Experimentally, unstrained NaBr (rock-salt, Fm-3m) has a band gap of 7.5 eV (approximate).
Task: estimate the GW (G0W0@LDA) result for NaCl-type sodium bromide (uniaxial [001] strain of +1%).
Answer: theoretical band gap 6.52 eV

Task: estimate the r2SCAN, averaged at 300 K result for Li2Ca3AgSb3 (space group Amm2).
Answer: mean hole mass 0.28 mₑ

Q: What does r2SCAN give for hexagonal LaSc7 (space group No. 187)?
A: The energy of formation is 0.04 eV per atom.

Q: What does r2SCAN give for orthorhombic Li2GeS3 (lithium metathiogermanate) (space group No. 43)?
A: The density is 2.50 g/cm³, the energy above competing phases is -16 meV/atom and the cohesive energy is 3.67 eV/atom.

Task: estimate the VASP (PBE) result for GaIn3As4 strained by +0% and capped with In4P3As, cation layer first (remark: positive if it keeps its carrier in the second material).
Answer: valence band offset 0.206 eV and conduction band offset 0.354 eV

Task: estimate the r2SCAN result for rhombohedral Ba2PbB6O12 (space group No. 167).
Answer: net moment 0.00 μB per atom

Q: What does G0W0@r2SCAN give for monoclinic CaSiN2 (calcium silicon nitride) (space group No. 9) (gap: G0W0)?
A: The theoretical least direct gap by G0W0, before the exciton is 6.08 eV.

Q: What does r2SCAN give for NbMoO4 (space group I41md)?
A: The largest atomic moment is 1.44 μB, the magnetisation is 0.00 T and the lead of parallel spins over the best other order is -38 meV per magnetic atom.